{"formula": "TlLi₂PO₄", "sg": "I4̄2m", "xc": "HSE06", "volume of the conventional unit cell [Å³]": 202.2, "number of atoms in the cell": 16, "volume per atom [Å³]": 12.64}